the iron(II) niobate (001) surface [C2/m] (6.0 Å thick film) was studied in r²SCAN+rVV10, where its surface ionization energy equals 3.60 eV.
Within r²SCAN+rVV10, the anti-La2O3-type Mg$_3$Sb$_2$ (10-11) surface (Mg-terminated, with Sb beneath, from the bulk band edges) is found to have a surface ionization energy of 3.74 eV. In the lab, Mg3Sb2 (P-3m1) shows a surface ionisation energy of 3.8 eV (photoemission threshold).
Within MS1, the HgPbO$_3$ (11-20) surface [R-3] (5.8 Å thick film) is found to have a surface ionization energy of 7.00 eV.
the CaReO$_4$Cl·2H$_2$O (001) surface [Cmcm] (terminated by 2 H, with 2 O beneath, from the bulk band edges) was studied in DFT-HSE06, where its surface ionization energy equals 8.00 eV.
Within DFT-HSE06, the (010) surface of CuGaSeS [Cc] (ending in GaSeS over Cu, from the bulk band edges) is found to have a surface ionization energy of 5.77 eV.
the Sr$_6$Te$_3$SeS$_2$ (010) surface [C2/m] (Sr$_2$TeS-terminated, with Sr$_2$TeSe beneath, from the bulk band edges) was studied in r²SCAN+rVV10, where its surface ionization energy equals 4.45 eV.
Within DFT-HSE06, the cesium bismuth bromide (10-11) surface [P-3m1] (terminated by a half layer of Br, with CsBr beneath, from the bulk band edges) is found to have a surface ionization energy of 6.56 eV.
Within DFT-r2SCAN, the 6H-Ba$_4$Ta$_2$O$_9$ (0001) surface [P6$_3$/m] is found to have a surface ionization energy of 3.50 eV.